Calculated properties

When KEuFeH6 in F-43m is calculated with DFT-r2SCAN, the mean electron effective mass is 38.00 m_e.

We ran DFT-r2SCAN on CuAcF6 in #12 (remark: doubtful) and found that its mean electron effective mass is 3.09 m_e.

We ran DFT-HSE06 on Zn2LaBiO6 in R-3 and found that its mean electron effective mass is 0.45 m_e.

When NaLa2WO6 in P21/c is calculated with r²SCAN+U, the mean electron effective mass is 6.80 m_e.

When GaYO3 in #167 is calculated with DFT-r2SCAN, the mean electron effective mass is 0.54 m_e.

When LuLiK2Cl6 in #225 is calculated with r²SCAN+rVV10, the mean electron effective mass is 1.60 m_e.

We ran DFT-r2SCAN on ZrAg2BaF8 in #10 and found that its mean electron effective mass is 0.63 m_e.

When Ag2NaK3H6 in #164 is calculated with DFT-r2SCAN, the mean electron effective mass is 0.88 m_e.